[r²SCAN] intermetallic Ba₂MgAg₆Zn (space group C2/m): unit cell volume = 521.6 Å³, number of formula units Z = 2
[r²SCAN] Pb₃GeS₄ (space group Amm2): unit cell volume (Z = 2) = 400.8 Å³
[r²SCAN] intermetallic InPb (space group P6₃/mmc): unit cell volume (Z = 2) = 116.0 Å³
[r2SCAN+rVV10] tetragonal perovskite NaTaO₃: unit cell volume = 117.5 Å³, number of formula units Z = 2
[r²SCAN] CaBrCl (space group P4/nmm): unit cell volume (Z = 2) = 185.6 Å³
[r2SCAN+U] AlCrF6 (space group R-3): unit cell volume (hexagonal axes) = 268.8 Å³, number of formula units Z = 3
[GGA-PBE] RhBe₄B (rhodium beryllium boride) (space group R3m): unit cell volume (hexagonal axes, 18 atoms) = 147.1 Å³
[SevenNet-l3i5 (machine-learned potential)] Ta2Nb3N5 (space group P-6m2): unit cell volume = 110.4 Å³, number of atoms in the cell = 10
[HSE06] RbTlSn2Cl6 (space group R3): unit cell volume (hexagonal axes, Z = 3) = 1090 Å³
[r2SCAN+rVV10] intermetallic CaNiIn₄ (space group Cmcm): unit cell volume (24 atoms) = 527.9 Å³, volume per atom = 22.00 Å³
[r2SCAN+U] Sm₄Ni₄O₁₁ (samarium nickel oxide) (space group P-1): unit cell volume (38 atoms) = 438.9 Å³, volume per atom = 11.55 Å³
[r2SCAN+rVV10] MoReON₃H₂ (space group Pm): unit cell volume (Z = 1) = 73.12 Å³